Na₃Y₂ScSe₆ in C2/m, #12 was studied in r2SCAN+rVV10, where its DOS effective mass md* of the conduction band equals 1.4 m_0, its conduction band effective density of states Nc at 300 K equals 3.9e+19 per cm³, its energy separation to the next conduction band equals 0.29 eV, its effective hole mass equals 0.71 m_0, its mdh* equals 1.4 m_0 and its valence band effective density of states Nv at 300 K equals 4.1e+19 per cm³.

ordered K₀.₅Rb₀.₅LiTe in P4mm, #99 was studied in r2SCAN+D3(BJ), where its ΔE_mix vs. P4/nmm RbLiTe and P4/nmm KLiTe equals 4.239 meV atom⁻¹.

Interstitial Mo in Pb2ZrTiO6 in R3m was studied in r2SCAN with HSE06 band edges (remark: further charges may be stable), where its no. of unpaired electrons for defect charge -1 equals 1.

Within r2SCAN+U+rVV10, Li₂MnUCl₈ in P2/m, #10 is found to have a mh* along c of 18 m_0 and a hole mass along the b-axis of 24 m_0.

La2MgAl2 in Cmmm was studied in r2SCAN, where its cell volume per atom equals 27.8 Å³ per atom.

Within r2SCAN+rVV10, AuIn4S3 in Pmmn is found to have an interband ε2 at 0.5 eV of 26, an interband ε2 at 0.75 eV of 23, an interband ε2 at 1 eV of 22, an interband ε2 at 1.25 eV of 12, an interband ε2 at 1.5 eV of 8.3 and an interband ε2 at 2 eV of 9.7.

K₃CaNi₂F₉ in P3̄m1, #164 was studied in HSE06, where its calculated electronic band gap equals 6.55 eV.

Within HSE06, MgAu₂ in C2/m, #12 is found to have a calculated electronic band gap of 0.00 eV.